Within r2SCAN+U, Cs2RbNpCl6 (P21/c) is found to have a net magnetic moment of 0.40 μB per atom. Mn3Fe2Ni (P3m1) was studied in revTPSS, where its net magnetic moment equals 2.75 μB per atom. Within r2SCAN+D4, SiSe (Pnma) is found to have a net magnetic moment of 0.00 μB per atom. ZrNiIrAl (F-43m) was studied in r²SCAN, where its net magnetic moment equals 0.00 μB per atom.